DFT results

Task: estimate the MACE-MPA-0 (machine-learned potential) result for Ca3RhCu (space group No. 11) (-0.8% biaxial strain in the (100) plane).
Answer: energy relative to the unstrained cell 0.556 meV/atom and mean in-plane stress, positive in tension -0.450 GPa

Task: estimate the PET-MAD-S 1.6 (machine-learned potential) result for BaPb3S4 (space group No. 65) (-0.8% uniaxial strain along [010]).
Answer: energy relative to the unstrained cell 0.733 meV/atom and uniaxial stress, positive in tension -1.022 GPa

Q: What does DFT-r2SCAN give for AlB2PAs2 (space group No. 44) (+2% uniaxial strain along [010])?
A: The energy relative to the unstrained cell is 4.368 meV/atom and the uniaxial stress, positive in tension is 4.433 GPa.

Q: What does PET-OMAD-S (machine-learned potential) give for L11 PtCu (space group No. 166) (-1.6% biaxial strain in the (10-10) plane)?
A: The energy relative to the unstrained cell is 7.565 meV/atom and the mean in-plane stress, positive in tension is -5.812 GPa.